Computed values

At the fully quasi-harmonic phonons in HSE06 (with r2SCAN's k-mesh correction) level, CaFe2O4-type In2SrO4 shows an average linear thermal expansion coefficient at 300 K (HSE06, full QHA) of 10.0 10⁻⁶/K.